Simulation summary

Task: estimate the PBE0 result for tetragonal AgMnF₃ (I4/mcm, no. 140).
Answer: Eg (PBE0) 3.21 eV